formula; space group; method; total magnetic moment per formula unit [μB]
Pd7Ag4Ge6 (palladium silver germanide); Im-3m, #229; r2SCAN; 0.00